With Boltzmann equation in r2SCAN+U+rVV10, we obtain for orthorhombic Na3MoO4 [Pmn21] a relative contribution of phonon coherences to the lattice thermal conductivity at room temperature (BTE, r2SCAN+U) of 14.00 % and a mean phonon Γ/ω at room temperature (r2SCAN+U BTE) of 3.90 %.